Task: estimate the r²SCAN+rVV10 result for IrSb3S6 [No. 11] (at 600 K).
Answer: κL along b 2.8 W/mK

Task: estimate the r2SCAN result for the point defect Nb_Fe in L10 NiFe (1 in 16).
Answer: electronic density of states near the Fermi level (within about 0.4 eV) 0.609 states/eV per atom, spin polarization ratio near the Fermi energy -50.37 %, total spin magnetic moment of the cell 51.55 μ_B and highest spin moment of any atom 3.058 μ_B

Task: estimate the HSE06 + spin-orbit coupling result for electrons in the conduction band of YScO2S [No. 99].
Answer: thermopower at 600 K for a doping level of 1e+18 cm⁻³ -629 μV/K, thermopower at 600 K for a doping level of 1e+19 cm⁻³ -432 μV/K, thermopower at 600 K for a doping level of 1e+20 cm⁻³ -241 μV/K and thermopower at 600 K for a doping level of 1e+21 cm⁻³ -104 μV/K

Task: estimate the r²SCAN+D4 result for HfZrS6 [Pm].
Answer: phononic thermal conductivity κph parallel to the crystallographic a axis at 300 K from the BTE at the r2SCAN level 10.17 W/mK, b-axis lattice thermal conductivity at 300 K from the Boltzmann transport equation with r2SCAN 21.92 W/mK, κL along c at 300 K (r2SCAN-BTE) 1.47 W/mK, four-phonon scattering rate of heat-carrying phonons normalized to their total rate at 300 K (Boltzmann equation, r2SCAN functional) 9.6 %, phonon mean-free-path at a normalised accumulated thermal conductivity of 0.5 at 300 K (Peierls–Boltzmann equation, r²SCAN) 78.1 nm and average lattice thermal conductivity κL at 300 K without isotope scattering (Boltzmann transport equation, r2SCAN) 11.26 W/mK

Task: estimate the r²SCAN with HSE06 band edges result for a Be3Ta gate electrode on HfO2 (remark: a learned potential made the glass; doubtful).
Answer: p-type SBH 4.26 eV

Q: What does r2SCAN give for LiV3O6 [No. 146]?
A: The max. atomic moment is 1.23 μ_B, the magnetization is 0.49 T and the energy of the lowest non-ferromagnetic order relative to the ferromagnetic state is 36 meV per magnetic atom.

Q: What does r2SCAN give for Cs2KZnF6 [No. 225]?
A: The mean local plus induced spin moment per Zn atom is 1 μ_B.

Task: estimate the r²SCAN+rVV10 result for PbPdBr5 [No. 15].
Answer: net magnetization 0.0 μB per atom

Q: What does r2SCAN give for V5Cr [No. 65]?
A: The wavelength of the reflectance dip is 430 nm and the R_min at the reflectivity dip is 52 %.

Task: estimate the r2SCAN result for a (001)-oriented surface of Zr2Nb2Rh [No. 139].
Answer: electron work function 3.6 eV

Q: What does r2SCAN give for Zr3Co2Au [No. 123]?
A: The calculated Eg (with SOC) is 0.00 eV.

Q: What does AM05 give for SrPt3Si2 [No. 194] (remark: doubtful)?
A: The electronic density of states near the Fermi level (within about 0.4 eV) is 0.424 states/eV per atom.

Task: estimate the r²SCAN+U+rVV10 result for CrBr2Cl [No. 12].
Answer: energy cost of exfoliation per unit area (ΔE_exf) 12.6 meV/Å^2, E_exf 53 meV/atom, E_exf (lower-energy stacking) 13.0 meV/Å^2, monolayer E_vac − E_VBM 7.24 eV and electron affinity (EA) of a single layer 4.88 eV

Q: What does PBEsol give for a (110)-oriented surface of TiW2Mn [No. 216] (4.3 Å film)?
A: The electronic density of states near the Fermi level (within about 0.2 eV) is 1.031 states/eV per atom.

Task: estimate the r2SCAN result for TaV4W [No. 216].
Answer: unscreened free-electron (Drude) plasma energy 3.48 eV, first (lowest) plasmon energy 12.88 eV, solar absorptance at zero transmittance 39 %, visible light transmittance of a 10 nm film 10 % and mean imaginary part of the interband dielectric function from 800 to 2500 nm 37

Task: estimate the r2SCAN result for Na3AuIn3O8 [No. 12].
Answer: nearest-neighbour bond length d(Au–O) 2.03 Å, nearest-neighbour bond length d(In–O) 2.16 Å and nearest-neighbour bond length d(Na–O) 2.41 Å

Q: What does r2SCAN give for MgFeP [No. 62]?
A: The Fe 3d PDOS at EF (states/eV/Fe atom) is 0.69 and the P 3p PDOS at EF (states/eV/P atom) is 0.16.

Q: What does HSE06 give for CoPt2 [No. 71]?
A: The calculated VBM–CBM gap is 0.0 eV.

Q: What does r²SCAN+rVV10 give for a (10-1)-oriented surface of InTe2Se [No. 11] (top layer Te (out of TeSe), then Se (out of TeSe) and Te)?
A: The electron work function is 5.3 eV.

Task: estimate the r²SCAN+rVV10 shifted to the HSE06 gap result for NaBaP [No. 189].
Answer: calculated blueshift of the absorption onset from the bandgap 0.12 eV, direct absorption edge (α = 10 μm⁻¹) 2.44 eV, direct absorption coefficient at 589 nm 4.5 per μm and photovoltaic efficiency limit of a 0.5 μm film from direct optical transitions 26.6 %

Task: estimate the HSE06 + spin-orbit coupling result for electrons in the conduction band of SrGaAlS4 [No. 125].
Answer: maximum S²σ/τ at 300 K 2.8 ×10¹⁰ W/(m K² s), maximum S²σ/τ at 600 K 11 ×10¹⁰ W/(m K² s) and maximum S²σ/τ at 900 K 21 ×10¹⁰ W/(m K² s)

Q: What does r2SCAN give for MgMn5Se6 [No. 12]?
A: The Mg-site Vzz is 0.065 ×10²¹ V/m², the quadrupole asymmetry parameter for magnesium is 0.72, the magnitude of the Mg quadrupole coupling constant is 0.313 MHz and the highest-frequency Mg NQR line is 0.087 MHz.

Task: estimate the r2SCAN result for Ag3F2 [No. 139].
Answer: color coordinate L* 44, CIELAB a* -1, CIE b* -11 and metric chroma C*ab 11

Task: estimate the r2SCAN result for Hf2ZrNi2Pd2As4 [No. 6].
Answer: Drude plasma frequency 0.96 eV, Fermi velocity vF (rms) 2.49 ×10⁵ m/s, interconnect figure of merit ρλ 143 ×10⁻¹⁶ Ω m², smallest principal plasma frequency 0.68 eV, maximum Drude plasma frequency 1.12 eV and best-axis ρλ 98.7 ×10⁻¹⁶ Ω m²

Q: What does r2SCAN give for a (10-11)-oriented surface of Rh2Pd3 [No. 166] (9.4 Å film)?
A: The mean nearest-neighbour (NN) spacing is 2.642 Å, the extent of the slab's atomic coordinates along the surface normal is 8.845 Å and the shortest interatomic distance is 2.550 Å.

Q: What does r²SCAN+rVV10 give for Ba2ScTaSe6 [No. 166]?
A: The color coordinate L* is 62, the CIELAB a* is 2, the CIE b* is 11 and the metric chroma C*ab is 11.

Task: estimate the PBEsol result for Bi3InS6 [No. 36].
Answer: V/N 25 Å^3/atom

Task: estimate the r²SCAN+rVV10 result for Y3SbTe2 [No. 71].
Answer: V/N 29 Å^3/atom

Task: estimate the r2SCAN result for La5Cu2Ga3Al15 [No. 107].
Answer: density 4.71 g cm⁻³

Task: estimate the HSE06 result for Cs2RbPuCl6 [No. 14].
Answer: calculated VBM–CBM gap 3.8 eV

Task: estimate the HSE06 + spin-orbit coupling result for the interface of Si1−xGex (x = 0.5) with Si1−xGex (x = 0.625), (001) orientation, at the in-plane lattice constant of Si0.5Ge0.5.
Answer: VBO (Si0.5Ge0.5 − Si0.375Ge0.625) -0.134 eV, calculated energy gap of Si0.5Ge0.5 0.968 eV and calculated energy gap of Si0.375Ge0.625 0.936 eV

Q: What does r²SCAN+rVV10 give for CaCN2 [P63/mmc]?
A: The bulk modulus is 78 GPa.